First-principles data

AgAu3Ga in P21/m was studied in r2SCAN, where its field gradient Vzz (Ag) equals -2.48 ×10²¹ V/m², its field gradient Vzz (Ga) equals -3.46 ×10²¹ V/m², its field gradient's asymmetry (Ga) equals 0.87, its quadrupole coupling size (Ga) equals 14.3 MHz and its highest NQR line (Ga) equals 7.99 MHz. Within r2SCAN+rVV10, AgLaSe2 in Cc, no. 9 is found to have a field gradient Vzz (Ag) of 8.69 ×10²¹ V/m², a field gradient's asymmetry (Ag) of 0.62, a field gradient Vzz (La) of -1.42 ×10²¹ V/m², a field gradient's asymmetry (La) of 0.95, a quadrupole coupling size (La) of 7.08 MHz and a highest NQR line (La) of 1.37 MHz. Within r2SCAN, Ru2Lu5O12 in C2/m, no. 12 is found to have a field gradient Vzz (Ru) of -17.6 ×10²¹ V/m², a field gradient's asymmetry (Ru) of 0.66, a quadrupole coupling size (Ru) of 196 MHz and a highest NQR line (Ru) of 54.9 MHz. EuBa3I8 in I4/mmm, no. 139 was studied in r2SCAN+rVV10, where its field gradient Vzz (Eu) equals 0.007 ×10²¹ V/m², its field gradient's asymmetry (Eu) equals 0.00, its quadrupole coupling size (Eu) equals 0.155 MHz, its highest NQR line (Eu) equals 0.047 MHz, its field gradient Vzz (I) equals 3.38 ×10²¹ V/m² and its field gradient's asymmetry (I) equals 0.12.